r²SCAN run on Y8CuAl2 (space group C2/m) finished: Curie-Weiss temperature θ_CW = 38 K
r2SCAN+rVV10 run on C₄H₁₂F₁₀N₂Th₂ (space group P2₁/c) finished: bulk modulus B_0 = 55 GPa
r²SCAN run on Sr2Ag2TeSF2 (space group P4mm) finished: low-frequency dielectric constant = 15.8
LDA run on Li2PdBr6 (space group P-31m), neutral Li interstitial, 27-atom cell, from the pure elements (remark: doubtful: it includes the strain energy of another functional's geometry) finished: formation energy E_f = -2.48 eV
HSE06 run on SrCaZnBi₂ (space group Cmc2₁) (remark: without spin-orbit coupling) finished: theoretical band-gap energy = 0.40 eV
r²SCAN run on MgRh2IrB (space group P4/mmm) finished: CIELAB lightness L* = 81, CIE a* = -3, CIE 1976 b* coordinate = 2, CIELAB chroma = 3
r2SCAN with HSE06 band edges run on YBiO₄ (space group P2/c), N substitutional on O (N_O), site 4g at 0.25 0.45 0.98 (remark: further charges may be stable) finished: E(+3/+2) - E_VBM = 1.47 eV, E_CBM - E(+3/+2) = 0.69 eV, E(+2/+1) - E_VBM = 1.48 eV, E_CBM - E(+2/+1) = 0.68 eV, E(+1/-1) - E_VBM = 1.95 eV, E_CBM - E(+1/-1) = 0.21 eV
r2SCAN+rVV10 with HSE06 band edges run on tetragonal HfO₂(001)/rhombohedral GeTe(11-20) junction finished: hole barrier from HfO₂ into GeTe = -4.43 eV, electron barrier from GeTe into HfO₂ = 1.17 eV